DFT results

r2SCAN run on Sc₂Be₂C₂O (R3̄m) finished: formation energy = -1.37 eV per atom
PBE run on Sm₃Rh₂ (R3̄) finished: formation energy = -0.65 eV per atom
r2SCAN run on K2NiF4-type Ca2GeO4 (I4/mmm) finished: formation energy = -2.70 eV per atom
PBE run on Ba₃SiO₅ (I4/mcm) finished: formation energy = -2.88 eV per atom
PBE run on Ta₂Sn₂C (R3̄m) finished: formation energy = -0.23 eV per atom
LDA run on TiMoCu₂ (P4mm) finished: formation energy = 0.10 eV per atom
r2SCAN run on TaVN₂ (Pmm2) finished: formation energy = -1.29 eV per atom
r2SCAN run on SrPbFe₂O₅ (P4/nmm) finished: formation energy = -1.87 eV per atom
r2SCAN run on LiYSiO₄ (Cmcm) finished: formation energy = -3.20 eV per atom
r2SCAN run on rhombohedral AgBiSe2 (R-3m) finished: formation energy = -0.32 eV per atom; vs lab value: AgBiSe2 (P-3m1): formation enthalpy = -94.1 kJ/mol, or -0.244 eV/atom (298 K, EMF)
PBE run on Li3YScSi3 (P4/nmm) finished: formation energy = -0.50 eV per atom
PBE run on Hg₃TeCl₄ (P3) finished: formation energy = -0.56 eV per atom
r²SCAN+rVV10 run on ordered KSn₀.₅Ge₀.₅H₃ (Pm) finished: formation energy = -0.15 eV per atom
r²SCAN+rVV10 run on BiHgO₂I (P4mm) finished: formation energy = -0.81 eV per atom
PBEsol run on ordered SmMg₂.₅Cd₀.₅Ni (C2/m) finished: formation energy = -0.20 eV per atom
r2SCAN run on B₄AsP₃ (P3m1) finished: formation energy = -0.37 eV per atom